{"compound": "brannerite-type copper metavanadate", "space_group": "No. 12", "method": "r2SCAN", "energy above hull [meV/atom]": 8, "cohesive energy [eV/atom]": 5.48, "density [g/cm³]": 4.38}
{"compound": "C₂₄H₃₂N₈O₆S₂", "space_group": "No. 2", "method": "r2SCAN+rVV10", "energy above hull [meV/atom]": 246, "cohesive energy [eV/atom]": 4.65, "density [g/cm³]": 1.45}
{"compound": "Bi25VO40", "space_group": "C2", "method": "r2SCAN", "energy above hull [meV/atom]": 3, "cohesive energy [eV/atom]": 4.02, "density [g/cm³]": 9.00, "formation energy with spin-orbit coupling [eV/atom]": -1.202}
{"compound": "PPrS₄", "space_group": "No. 142", "method": "r2SCAN", "remark": "4f levels left out", "energy above hull [meV/atom]": 0.0, "density [g/cm³]": 3.36}
{"compound": "cesium thallium osmium oxide (CsTlOsO₄)", "space_group": "No. 82", "method": "r2SCAN+rVV10", "energy above hull [meV/atom]": 139, "cohesive energy [eV/atom]": 4.48, "density [g/cm³]": 5.60, "formation energy with spin-orbit coupling [eV/atom]": -1.150}
{"compound": "rubidium silver titanium chloride (RbAgTiCl₆)", "space_group": "No. 149", "method": "r2SCAN+rVV10", "energy above hull [meV/atom]": 68, "cohesive energy [eV/atom]": 3.57, "density [g/cm³]": 2.85}
{"compound": "C₁₆H₃₂CoN₂O₁₆P₄", "space_group": "No. 2", "method": "r2SCAN+rVV10", "energy above hull [meV/atom]": 70, "cohesive energy [eV/atom]": 4.64, "density [g/cm³]": 1.72}
{"compound": "calcium aluminum nitride (Ca₃Al₂N₄)", "space_group": "No. 12", "method": "r2SCAN", "energy above hull [meV/atom]": 32, "cohesive energy [eV/atom]": 4.93, "density [g/cm³]": 3.03, "experiment": "Ca3Al2N4 (monoclinic, first polymorph): density = 3.097 g/cm³ (single crystal, calculated from X-ray cell)"}
{"compound": "Ba-Sr-Ag-Bi compound BaSrAgBi", "space_group": "No. 216", "method": "r2SCAN+rVV10", "energy above hull [meV/atom]": 77, "cohesive energy [eV/atom]": 3.22, "density [g/cm³]": 6.60, "formation energy with spin-orbit coupling [eV/atom]": -0.740}
{"compound": "CaCuO2", "space_group": "Cmmm", "method": "r2SCAN+U", "energy above hull [meV/atom]": 89, "density [g/cm³]": 4.71}
{"compound": "B₂O₅Th", "space_group": "No. 15", "method": "r2SCAN", "energy above hull [meV/atom]": 8, "cohesive energy [eV/atom]": 7.24, "density [g/cm³]": 5.45, "formation energy with spin-orbit coupling [eV/atom]": -3.179, "experiment": "B2O5Th (monoclinic, C2/m): density = 5.502 g/cm³ (calculated from lattice constants, X-ray)"}
{"compound": "CsAuSeS2", "space_group": "C2/c", "method": "r2SCAN+rVV10", "energy above hull [meV/atom]": 7, "cohesive energy [eV/atom]": 3.26, "density [g/cm³]": 5.41, "formation energy with spin-orbit coupling [eV/atom]": -0.565}
{"compound": "C₁₆H₁₁BrO₂", "space_group": "No. 2", "method": "r2SCAN+rVV10", "energy above hull [meV/atom]": 206, "cohesive energy [eV/atom]": 5.31, "density [g/cm³]": 1.73}
{"compound": "lithium manganese oxide (Li₃Mn₄O₈)", "space_group": "No. 12", "method": "r2SCAN+U", "energy above hull [meV/atom]": 36, "density [g/cm³]": 4.23}
{"compound": "MoSe₄Te₂W₂", "space_group": "No. 156", "method": "r2SCAN+rVV10", "energy above hull [meV/atom]": 66, "cohesive energy [eV/atom]": 4.74, "density [g/cm³]": 8.34, "formation energy with spin-orbit coupling [eV/atom]": -0.427}
{"compound": "Na₆P₄S₁₆Sr₃", "space_group": "No. 160", "method": "r2SCAN", "energy above hull [meV/atom]": 3, "cohesive energy [eV/atom]": 3.73, "density [g/cm³]": 2.57}
{"compound": "manganese dicyanamide (MnC₄N₆)", "method": "r2SCAN", "energy above hull [meV/atom]": 301, "cohesive energy [eV/atom]": 5.49, "density [g/cm³]": 1.82}
{"compound": "CaPuTiO6", "space_group": "P-31c", "method": "r2SCAN", "energy above hull [meV/atom]": 90, "cohesive energy [eV/atom]": 6.04, "density [g/cm³]": 5.83, "formation energy with spin-orbit coupling [eV/atom]": -3.084}
{"compound": "CaSe₂O₅ (calcium diselenite)", "space_group": "No. 61", "method": "r2SCAN", "energy above hull [meV/atom]": 0.0, "cohesive energy [eV/atom]": 4.24, "density [g/cm³]": 3.82}
{"compound": "Bi₁₄O₂₄Se", "space_group": "No. 1", "method": "r2SCAN", "energy above hull [meV/atom]": 0.0, "cohesive energy [eV/atom]": 3.89, "density [g/cm³]": 8.52, "formation energy with spin-orbit coupling [eV/atom]": -1.098}
{"compound": "GeTe₄Y₂", "space_group": "No. 12", "method": "r2SCAN+rVV10", "energy above hull [meV/atom]": 72, "cohesive energy [eV/atom]": 4.40, "density [g/cm³]": 5.54, "formation energy with spin-orbit coupling [eV/atom]": -1.143}
{"compound": "zinc chromium oxide (ZnCr₂O₆)", "space_group": "No. 12", "method": "r2SCAN+U", "energy above hull [meV/atom]": 122, "density [g/cm³]": 3.97}
{"compound": "magnesium zinc selenide (MgZn₇Se₈)", "space_group": "No. 216", "method": "r2SCAN", "energy above hull [meV/atom]": 9, "cohesive energy [eV/atom]": 2.93, "density [g/cm³]": 4.99}
{"compound": "Ba₂MnO₆Sb", "space_group": "No. 139", "method": "r2SCAN+U", "energy above hull [meV/atom]": 0.0, "density [g/cm³]": 6.74, "formation energy with spin-orbit coupling [eV/atom]": -2.496}